Formula	Space group	Functional	Logarithmic volume derivative of the magnetic moment	Bulk modulus of elasticity [GPa]	measured
Ca3La3Sn4	Amm2, orthorhombic	r²SCAN	2.24	46.9	-
NbVMn	Imma, orthorhombic	r²SCAN	3.38	161	-
FeCo2Ge2	Pmma, orthorhombic	r²SCAN	2.11	164	-
BaSrMnZn2As2O2	I4mm, tetragonal	r²SCAN	0.11	67.8	-
V2Fe5SiB2	P4/mbm, tetragonal	r²SCAN	8.33	290	-
YbMnGe	P-62m, hexagonal	r²SCAN	0.38	67.8	-
Ni	P63/mmc	r²SCAN	0.54	199	Ni (fcc, Fm-3m): bulk modulus = 180 GPa
Fe2MnAl	F-43m	r²SCAN	0.53	152	-
Sr3MnN4	P1, triclinic	r²SCAN	0.48	70.7	-
LaFeGeN	P4/nmm, tetragonal	r²SCAN	1.35	120	-
Ca2CoAgN	P4/mmm, tetragonal	r²SCAN	1.17	71.4	-
Hf3Fe2	P4/mmm, tetragonal	r²SCAN	3.51	134	-
ZrTi2Co3	P4/mmm, tetragonal	r²SCAN	1.97	148	-
FeCo5	C2/m, monoclinic	r²SCAN	0.48	202	-
Ga2Al3O8	C2/m, monoclinic	r²SCAN	0.11	191	-
Y5Sc	P-62m	r²SCAN	0.07	43.5	-
W3MoMn8	P3m1, trigonal	r²SCAN	2.76	165	-
double perovskite Ba2CaOsO6	-	r²SCAN	0.04	125	-